First-principles data

r2SCAN with HSE06 band edges gives chlorine replacing oxygen in CrSrO₄ [I4₁/a] (remark: further charges may be stable) a (1+/0) donor level above the valence band of 2.15 eV and a (1+/0) donor level below the conduction band of 1.70 eV. r2SCAN + spin-orbit coupling predicts that hole transport in Al₁₁O₁₅N [P1] has a S at carrier concentration 1e+18 cm⁻³ and T = 900 K of 810 μV/K, a S at carrier concentration 1e+19 cm⁻³ and T = 900 K of 612 μV/K, a S at carrier concentration 1e+20 cm⁻³ and T = 900 K of 414 μV/K and a S at carrier concentration 1e+21 cm⁻³ and T = 900 K of 217 μV/K. r2SCAN+rVV10 predicts that LaSe2 [P4bm] has an E_above_hull of 0.0 meV per atom, a cohesive energy per atom of 5.25 eV atom⁻¹ and a ρ_calc of 6.34 g cm⁻³. HSE gives Mg₂FeO₅B [Pbam] (remark: the magnetic order is undecided) a maximum on-site magnetic moment of 4.00 μ_B and a volume magnetization μ_0M of 0.00 T. r²SCAN gives Zr₂B [C2/m] a volume of 17.1 Å³/atom. HSE06 + spin-orbit coupling gives hole transport in ZrGeTe [P4/nmm] a (S²σ/τ)_max at T = 900 K of 0.89 ×10¹⁰ W/(m K² s). HSE gives a boron vacancy in Sr₂BN₂F [Pnma] a (2+/1+) double donor level above the valence band of 1.07 eV, a (2+/1+) double donor level below the conduction band of 2.67 eV, a (1+/0) donor level above the valence band of 2.58 eV, a (1+/0) donor level below the conduction band of 1.16 eV, a (0/1−) acceptor level above the valence band of 2.87 eV and a (0/1−) acceptor level below the conduction band of 0.87 eV. r2SCAN+U gives V₅MgO₁₀ [P1] an average Bader charge of Mg of 1.76 e, an average Bader charge of V of 2.10 e and an average Bader charge of O of -1.22 e.